{"formula": "rhombohedral SrSiF", "sg": "R-3m, #166", "xc": "DFT (PBEsol)", "atomic volume [Å3/atom]": 19.6}
{"formula": "orthorhombic C2H6Br5SeTa", "sg": "Cmc21, #36", "case": "under 4 GPa", "xc": "PET-OMat-S+D3(BJ) (machine-learned potential)", "atomic volume [Å3/atom]": 16.2}